{"formula": "CaMgSn2Te4", "sg": "P4mm", "xc": "r2SCAN+rVV10", "unit cell volume [Å³]": 245.8, "number of formula units Z": 1}
{"formula": "Ba2Ir2RhAuB4", "sg": "C222", "xc": "vdW-DF3-opt2", "unit cell volume [Å³]": 351.0, "number of atoms in the cell": 20}
{"formula": "KCuPuS3", "sg": "Cmcm", "xc": "r2SCAN", "unit cell volume [Å³]": 570.7, "number of atoms in the cell": 24}
{"formula": "Sn2Ge7Si3", "sg": "P3m1", "xc": "r2SCAN", "unit cell volume (12 atoms) [Å³]": 287.8}
{"formula": "Al2PSb", "sg": "R3m", "xc": "r2SCAN", "unit cell volume (hexagonal axes) [Å³]": 594.3, "number of formula units Z": 6}
{"formula": "Nd2CuGa3", "sg": "P6/mmm", "xc": "r2SCAN", "unit cell volume [Å³]": 258.7, "number of formula units Z": 2}
{"formula": "ordered Ge0.25Si0.75", "sg": "Pmn2_1", "xc": "PET-OMat-S (machine-learned potential)", "unit cell volume (8 atoms) [Å³]": 169.2}
{"formula": "Ta3N3SeS2", "sg": "Pmmn", "xc": "B3LYP", "unit cell volume [Å³]": 542.9, "number of atoms in the cell": 18, "volume per atom [Å³]": 30.16}
{"formula": "K2Na2HgAs2", "sg": "R-3m", "xc": "r2SCAN", "unit cell volume (hexagonal axes, Z = 3) [Å³]": 701.8, "volume per atom [Å³]": 33.42}
{"formula": "matlockite-type BaClF", "xc": "PBE0", "unit cell volume (Z = 2) [Å³]": 141.4}
{"formula": "C12H16CdN2O8", "sg": "C2/m", "xc": "r2SCAN+D3(BJ)-ATM", "unit cell volume (78 atoms) [Å³]": 740.1}
{"formula": "Al2W5", "sg": "R-3m", "xc": "EAM (force field)", "unit cell volume (hexagonal axes, Z = 3) [Å³]": 346.2, "volume per atom [Å³]": 16.48}
{"formula": "Sc5Se6S2", "sg": "P21", "xc": "r2SCAN", "unit cell volume [Å³]": 1257, "number of formula units Z": 4}
{"formula": "TaNb2P3", "sg": "I4/mmm", "xc": "SevenNet-l3i5 (machine-learned potential)", "remark": "doubtful: it relaxed to a cell whose proportions differ from the given one's by over 8%", "unit cell volume [Å³]": 201.1, "number of atoms in the cell": 12}
{"formula": "Ta2WAl", "sg": "Fm-3m", "xc": "PET-OMAD-S (machine-learned potential)", "unit cell volume [Å³]": 263.8, "number of formula units Z": 4, "volume per atom [Å³]": 16.49}
{"formula": "BaSrAu4", "sg": "Immm", "xc": "PBEsol", "unit cell volume [Å³]": 310.7, "number of formula units Z": 2, "volume per atom [Å³]": 25.90}
{"formula": "LaCuSTe", "sg": "P21/c", "xc": "PBEsol", "unit cell volume [Å³]": 361.5, "number of atoms in the cell": 16}
{"formula": "Co7Al", "sg": "Fm-3m", "xc": "r2SCAN", "unit cell volume [Å³]": 355.8, "number of formula units Z": 4}
{"formula": "SrAuSF", "sg": "P4/nmm", "xc": "r2SCAN", "unit cell volume [Å³]": 149.6, "number of formula units Z": 2}
{"formula": "NiAl", "sg": "C2/m", "xc": "PBEsol", "unit cell volume (Z = 4) [Å³]": 95.52}
{"formula": "K2AlH5", "sg": "P4/mmm", "xc": "r2SCAN", "unit cell volume (8 atoms) [Å³]": 123.1}
{"formula": "Cd4STe3", "sg": "R3m", "xc": "optPBE-vdW", "unit cell volume (hexagonal axes) [Å³]": 813.9, "number of formula units Z": 3}
{"formula": "Mo6AlSi", "sg": "Pm-3", "xc": "PBE", "unit cell volume [Å³]": 120.5, "number of atoms in the cell": 8}
{"formula": "In2AlN3", "sg": "P3m1", "xc": "PET-OMAD-S (machine-learned potential)", "unit cell volume (Z = 2) [Å³]": 165.4, "volume per atom [Å³]": 13.78}